Simulation summary

We ran r2SCAN+rVV10 on Rb₃Ca₂MgCl₉ (space group P3̄m1) and found that its cell volume per atom is 28.2 Å3/atom.
We ran r2SCAN+rVV10 with HSE06 band edges on Se incorporated on the Te sublattice in BaCaTe₄ (space group P4/nbm) (optimal growth conditions for forming the defect) and found that its E_form (EF at midgap) is 0.56 eV.
When Zn₂SnS₄ (space group P4̄2m) is calculated with r2SCAN meta-GGA, the formation energy is -0.72 eV/atom.
When AgMnCl₅ (space group Cc) is calculated with r2SCAN+U+rVV10, the net spin moment is 0.00 μB/atom.
When Th3Sb4 (space group I-43d) (at 600 K) is calculated with r2SCAN+rVV10, the phonon thermal conductivity (κph) is 1.6 W m⁻¹ K⁻¹, the κ_lat without phonon-isotope scattering is 1.6 W m⁻¹ K⁻¹, the lattice thermal conductivity κL for 100 nm grains is 1.3 W m⁻¹ K⁻¹, the phonon thermal diffusivity is 1.2 mm²/s, the constant-volume heat capacity is 1.38 MJ/(m³ K) and the heat-capacity-weighted anharmonic phonon linewidth as a percentage of frequency is 1.4.
When HfTiCo2B6 (space group C2/m) (2 + 2 superlattice) is calculated with PBEsol+DMFT, the maximum long-time d-shell magnetic moment in the paramagnetic phase is 0.106 μ_B, the largest unscreened (instantaneous) d-shell local moment is 1.549 μ_B and the ratio of the quasiparticle effective mass to the band mass is 1.205.
We ran WC on TiV₂Si₆ (space group C222) (in the TiNb₂Si₆ lattice) and found that its near-Fermi-level density of states (DOS, window half-width ≈ 0.2 eV) is 0.380 states/eV per atom.
We ran r2SCAN+rVV10 on the AgInS₂(110) [I4̄2d]/AgAlSe₂(110) [I4̄2d] heterointerface, coincidence cell 3 (remark: this method missed its lab check) and found that its valence band offset Ev(AgInS₂) − Ev(AgAlSe₂) is -0.12 eV and its conduction band offset Ec(AgInS₂) − Ec(AgAlSe₂) is -1.10 eV.
We ran r2SCAN meta-GGA on CaCuMnGe2 (space group I-4m2) and found that its ρ_calc is 5.555 g/cm^3, its ⟨dNN⟩ is 2.634 Å, its cell length a is 4.153 Å, its c-axis lattice parameter is 10.53 Å and its Cu-site bond length averaged over the 4 nearest neighbours is 2.494 Å.
We ran DFT (PBEsol) on Co₅Ni (space group Amm2) and found that its current-weighted MFP at room temperature is 59 nm and its current polarization (j_maj − j_min)/(j_maj + j_min) is 91 %.
When TlPbFeBr₅ (space group C2/c) is calculated with r2SCAN+U+rVV10, the average Bader charge of Tl is 0.73 e, the average Bader charge of Pb is 1.21 e, the average Bader charge of Fe is 1.21 e and the average Bader charge of Br is -0.63 e.
We ran r2SCAN shifted to the HSE06 gap on GdAgZnP₂ (space group P3m1) and found that its n⊥c (λ = 589 nm) is 4.93 and its c-axis refractive index at 589 nm is 5.11.